Ti4SnSi3 in P21/m by r²SCAN -> net spin moment 0.0 μB per atom
Al3Ti2SbSiO13 in P3 by r²SCAN -> net spin moment 0.0 μB per atom
Cl$_{8}$Co$_{2}$TlY in R$\bar{3}$, No. 148 by r2SCAN+U+rVV10 -> net spin moment 0.0 μB per atom
Pt2MnAl in I4/mmm by r²SCAN (remark: the magnetic order is undecided) -> net spin moment 0.0 μB per atom
VO(SeO4) in C2/c by r²SCAN -> net spin moment 0.0 μB per atom
CoRu$_{2}$W in P4/mmm, No. 123 by r²SCAN -> net spin moment 0.0 μB per atom
CaIr$_{2}$Ti$_{2}$ in I4/mmm, No. 139 by r²SCAN -> net spin moment 0.0 μB per atom
GeSe$_{4}$V in P2/m, No. 10 by r2SCAN+rVV10 -> net spin moment 0.0 μB per atom
NiPt$_{2}$Rh in I4/mmm, No. 139 by r²SCAN -> net spin moment 0.6 μB per atom
Al$_{2}$Co$_{4}$MoTa in P4/mmm, No. 123, -1.5% biaxial strain in the (001) plane by r2SCAN+SOC -> net spin moment 0.6 μB per atom
RuPtCoNi5 in P4/mmm by r2SCAN+rVV10 -> net spin moment 1.0 μB per atom
B$_{2}$IrMn$_{2}$ in Cmmm, No. 65 by r2SCAN+rVV10 -> net spin moment 1.3 μB per atom